crystal	symmetry	case	method	calculated band gap [eV]
CdRbSb	P4/nmm, tetragonal	-	r2SCAN+rVV10	0.00
As₂BGa	I4̄2d, tetragonal	-	HSE06 hybrid DFT	1.50
CrHS₄W	P3m1, trigonal	-	r2SCAN+rVV10	0.28
AlAsInP	P3m1, trigonal	biaxially strained by +1.5% in the (0001) plane	DFT (PBEsol)	1.06